palmierite-type V2Sr3O8 / r²SCAN+SOC / unit cell volume (hexagonal axes, Z = 3): 548.2 Å³ / volume per atom: 14.06 Å³
LaScO3 (P3m1) / MACE-MPA-0 (machine-learned potential) / unit cell volume: 71.28 Å³ / number of formula units Z: 1
AgCs5Te3 (No. 189) / PET-OMat-S (machine-learned potential) / unit cell volume (Z = 1): 515.0 Å³
Bi2AuAgSr2 (No. 115) / BLYP / cell volume: 200.8 Å³ / number of atoms in the cell: 6
Mn4TaHf3 (No. 123) / DFT (r2SCAN) (remark: doubtful) / volume of the conventional unit cell: 123.3 Å³ / number of formula units Z: 1 / volume per atom: 15.41 Å³
GaAlPd10As2 (No. 139) / DFT (r2SCAN) / unit cell volume (28 atoms): 430.2 Å³
Ga3AsSb2 (I-4m2) / DFT-PBEsol / unit-cell volume: 318.6 Å³ / number of atoms in the cell: 12
PdNiCo6Fe6 (No. 38) / PET-OMat-S (machine-learned potential) / unit cell volume: 328.7 Å³ / number of formula units Z: 2 / volume per atom: 11.74 Å³
ZrCdSi2O7 (No. 5) / DFT-PBEsol / unit-cell volume: 271.6 Å³ / number of formula units Z: 2 / volume per atom: 12.34 Å³
Zn3Pt2Sc (No. 65) / HSEsol / unit cell volume: 190.5 Å³ / number of formula units Z: 2
Sc3SnN (Pm-3m) / DFT-PBEsol / cell volume (5 atoms): 85.70 Å³
Lu2MgO4 (No. 64) / DFT (r2SCAN) / volume of the conventional unit cell (28 atoms): 330.6 Å³
LiNaS (No. 131) / optB86b-vdW / unit cell volume: 118.2 Å³ / number of formula units Z: 2
ZrAg2Br6 (No. 162) / r²SCAN+rVV10 / unit cell volume (Z = 1): 249.3 Å³ / volume per atom: 27.70 Å³
Al3TiHf2 (No. 194) / DFT (r2SCAN) / unit cell volume (Z = 2): 215.4 Å³ / volume per atom: 17.95 Å³
Ti2RuCu (P4/mmm) / SevenNet-0 (machine-learned potential) / conventional cell volume: 58.71 Å³ / number of atoms in the cell: 4 / volume per atom: 14.68 Å³